Calculated properties

r2SCAN gives K2PbO2 in Cm a volume of the unit cell of 226.2 Å³, a number of formula units Z of 2 and a volume per atom of 22.62 Å³. PBE predicts that KSbSe2 in P-1 has a volume of the unit cell (Z = 4) of 553.1 Å³. r2SCAN gives Y4C7 in P21/c a volume of the unit cell of 318.8 Å³ and a number of atoms in the cell of 22. HSE06 gives LiV3O8 in P21/m a volume of the unit cell (24 atoms) of 272.6 Å³.